First-principles data

Within r²SCAN+rVV10 with HSE06 band edges, a vacant tellurium site in orthorhombic SnTe (space group Pnma) (in the growth that favours it most) (remark: further charges may be stable) is found to have a formation energy with Fermi level in mid gap of 1.42 eV.

P-4m2 AlInAs2(100) [zincblende (110)] covered by Pm-3m YZn(110) was studied in r²SCAN+rVV10, where its shortest distance across equals 2.72 Å and its interface dipole equals -0.59 eV.